DFT results

We ran MACE-MPA-0 (machine-learned potential) on the tungsten vanadium carbide WVC2 (P-3m1) and found that its conventional cell volume is 40.19 Å³, its number of formula units Z is 1 and its volume per atom is 10.05 Å³.

We ran PET-OMat-S (machine-learned potential) on CuFe4AlTe8 (P-42m) (remark: not the ground state) and found that its conventional cell volume is 406.2 Å³, its number of formula units Z is 1 and its volume per atom is 29.01 Å³.

When Ag2N2C2SO (Pm) is calculated with rev-vdW-DF2, the conventional cell volume (Z = 1) is 137.6 Å³.

When VSn2 (Fddd) is calculated with MACE-MPA-0 (machine-learned potential), the conventional cell volume is 980.0 Å³ and the number of atoms in the cell is 48.

We ran GGA-PBE on the Mn-Fe-Ni compound MnFe2Ni3 (P4/mmm) and found that its conventional cell volume (6 atoms) is 67.62 Å³.

We ran TPSS on VNb2CN2 (P-3m1) and found that its conventional cell volume is 61.66 Å³ and its number of atoms in the cell is 6.

When MgIn2(P2S6)2 (P2) is calculated with r2SCAN+rVV10, the conventional cell volume (Z = 1) is 420.7 Å³ and the volume per atom is 22.14 Å³.

When BaMgAl2Sn (Imm2) is calculated with r²SCAN, the conventional cell volume (Z = 2) is 265.4 Å³ and the volume per atom is 26.54 Å³.

We ran r2SCAN+rVV10 on Ti2Ni2Cu2InAl (P-4m2) and found that its conventional cell volume is 108.0 Å³, its number of atoms in the cell is 8 and its volume per atom is 13.50 Å³.

We ran r²SCAN on the nickel zinc silicide Ni3ZnSi2 (P1) and found that its conventional cell volume (24 atoms) is 270.7 Å³.

We ran GGA-PBE on the cobalt nickel silicide CoNiSi2 (Pmc2_1) and found that its conventional cell volume (8 atoms) is 95.65 Å³.

When CuAsSe2 (Cm) is calculated with r2SCAN+rVV10, the conventional cell volume (8 atoms) is 173.0 Å³.

When the zinc molybdenum oxide Zn2Mo3O8 (P6_3mc) is calculated with r2SCAN+rVV10, the conventional cell volume (Z = 2) is 282.9 Å³.

When Ra2Be4AsP3 (Amm2) is calculated with HSE, the conventional cell volume is 381.8 Å³ and the number of formula units Z is 2.

When the molybdenum nitride Mo4N3 (C2/m) is calculated with HISS, the conventional cell volume is 148.2 Å³ and the number of atoms in the cell is 14.

When Al3N2As (P3m1) is calculated with GGA-PBE, the conventional cell volume (Z = 1) is 83.53 Å³ and the volume per atom is 13.92 Å³.

We ran PET-OMat-S (machine-learned potential) on PtAl3 (R-3m) and found that its conventional cell volume (hexagonal axes) is 191.9 Å³ and its number of atoms in the cell is 12.

We ran r2SCAN+SOC on AgIn3As2Se2 (P-4m2) and found that its conventional cell volume (8 atoms) is 226.5 Å³.

When the Zr-Ag compound Zr2Ag (Immm) is calculated with GGA-PBEsol, the conventional cell volume (Z = 2) is 123.4 Å³.

When the cadmium mercury telluride Cd2HgTe3 (I4/mmm) is calculated with GGA-PBEsol, the conventional cell volume is 325.4 Å³ and the number of formula units Z is 2.

When cubic lead zirconate is calculated with MACE-MPA-0 (machine-learned potential), the conventional cell volume is 74.46 Å³ and the number of formula units Z is 1.

We ran r²SCAN on VRe2Mn (Fm-3m) and found that its conventional cell volume is 219.4 Å³ and its number of atoms in the cell is 16.

We ran HSE on Ti2AlAg (P4/mmm) and found that its conventional cell volume is 65.70 Å³ and its number of atoms in the cell is 4.

When orthorhombic silicon disulfide is calculated with MACE-MPA-0+D3(BJ) (machine-learned potential), the conventional cell volume is 290.3 Å³ and the number of formula units Z is 4.